Simulation summary

Compound & Space group & Theory & Result \\
\hline
Y$_{2}$PtI$_{2}$ & P-3m1 & r²SCAN+rVV10 & cell volume (Z = 1) 157.2 Å³ \\
Sc$_{6}$RhTe$_{2}$ & P-62m & DFT (r2SCAN) & unit cell volume 198.4 Å³; number of atoms in the cell 9 \\
2H-chromium disulfide & - & rVV10 & unit cell volume (Z = 2) 100.9 Å³ \\
PdBr$_{4}$ & I4$_{1}$md & r²SCAN+SOC & unit-cell volume (Z = 4) 545.5 Å³ \\
NO2Cl & P21 & r²SCAN+rVV10 & conventional cell volume 137.0 Å³; number of atoms in the cell 8; volume per atom 17.13 Å³ \\
LiMnP3O9 & P-6c2 & r²SCAN+U & cell volume 343.3 Å³; number of formula units Z 2 \\
Ca$_{2}$CuGe$_{2}$ & C2/m & r²SCAN+rVV10 & unit cell volume 418.8 Å³; number of formula units Z 4 \\
HfZr$_{2}$O & Cmmm & DFT (r2SCAN) & unit-cell volume (Z = 2) 139.9 Å³ \\
ordered HfSi$_{1.5}$Ge$_{1.5}$C & R3m & DFT (PBEsol) & volume of the conventional unit cell (hexagonal axes) 517.7 Å³; number of atoms in the cell 30; volume per atom 17.26 Å³ \\
Sc2Au2CuAg & I4/mmm & PET-MAD-S 1.6 (machine-learned potential) & cell volume 423.9 Å³; number of atoms in the cell 24 \\
Mg$_{2}$AgPdSb$_{2}$ & P-4m2 & DFT (PBEsol) & volume of the conventional unit cell (6 atoms) 128.8 Å³ \\
Zr4C2NO & P-1 & DFT (PBEsol) & conventional cell volume (Z = 2) 196.4 Å³ \\